Iridium-193 Mössbauer spectra of ZrMnIr2 (space group P4/mmm, tetragonal) was studied in r2SCAN, where its isomer shift against Ir metal (Ir) equals 0.77 mm/s.
The 193Ir Mössbauer spectrum of KPb2IrO6 (space group Pnnm) was studied in r2SCAN, where its isomer shift against Ir metal (Ir) equals 0.56 mm/s.
Within r2SCAN, iridium-193 Mössbauer spectra of ScIrSi (space group P-62m, hexagonal) is found to have an isomer shift against Ir metal (Ir) of 0.30 mm/s.
Within r2SCAN, iridium-193 Mössbauer spectra of Rb2Hg2IrO6 (space group P-1, triclinic) is found to have an isomer shift against Ir metal (Ir) of 0.60 mm/s.
Iridium-193 Mössbauer spectra of Hf2ZrIr2CuAl3 (space group Amm2, orthorhombic) was studied in r2SCAN, where its isomer shift against Ir metal (Ir) equals 1.63 mm/s.
Within r2SCAN, iridium-193 Mössbauer spectra of NbIrGa (space group P-6m2, hexagonal) is found to have an isomer shift against Ir metal (Ir) of 0.37 mm/s.
Within r2SCAN, iridium-193 Mössbauer spectra of NiIrB (space group F-43m, cubic) is found to have an isomer shift against Ir metal (Ir) of 0.51 mm/s and a quadrupole splitting (Ir) of 0.00 mm/s.
Within r2SCAN, iridium-193 Mössbauer spectra of MnIr4CuGa2 (space group P4/mmm, tetragonal) is found to have an isomer shift against Ir metal (Ir) of -0.89 mm/s.
Within r2SCAN, iridium-193 Mössbauer spectra of YRhIrGa2 (space group I-4m2, tetragonal) is found to have an isomer shift against Ir metal (Ir) of -0.18 mm/s.
Iridium-193 Mössbauer spectra of La5CoIrAu2 (space group Cmc21, orthorhombic) was studied in r2SCAN, where its isomer shift against Ir metal (Ir) equals 3.40 mm/s.
Within r2SCAN, iridium-193 Mössbauer spectra of Zr3NiIr2ZnIn2 (space group Amm2, orthorhombic) is found to have an isomer shift against Ir metal (Ir) of 1.46 mm/s.
Iridium-193 Mössbauer spectra of TaFeIr2 (space group P4/mmm, tetragonal) was studied in r2SCAN, where its isomer shift against Ir metal (Ir) equals 0.84 mm/s.
Within r2SCAN, the 193Ir Mössbauer spectrum of TaFeIrGa (space group F-43m) is found to have an isomer shift against Ir metal (Ir) of 0.82 mm/s.
Within r2SCAN, the 193Ir Mössbauer spectrum of BaMg2Ir (space group Cmcm) is found to have an isomer shift against Ir metal (Ir) of 1.48 mm/s.